Computed values

| Formula | Space group | Method | Result | experimental value |
|---|---|---|---|---|
| orthorhombic lithium manganese(III,IV) oxide | Imma | r2SCAN+rVV10 | mass density 4.36 g/cc; formation energy with respect to competing phases -3 meV per atom; atomization energy per atom 5.04 eV atom⁻¹ | LiMn2O4 (spinel, Fd-3m): density = 4.1 g/cm³ |
| InTaOBr4 | C2 | r2SCAN+rVV10 | mass density 5.64 g/cc; formation energy with respect to competing phases 19 meV per atom; atomization energy per atom 4.23 eV atom⁻¹ | - |
| monoclinic Hg2RhTaO6 | C2/m | r²SCAN | mass density 10.91 g/cc; formation energy with respect to competing phases 111 meV per atom; atomization energy per atom 4.54 eV atom⁻¹ | - |
| hexagonal MgMn6Ga4Sn2 | P6/mmm | r²SCAN | mass density 6.70 g/cc; formation energy with respect to competing phases 54 meV per atom; atomization energy per atom 3.13 eV atom⁻¹; DOS at EF 0.41 per eV per atom | - |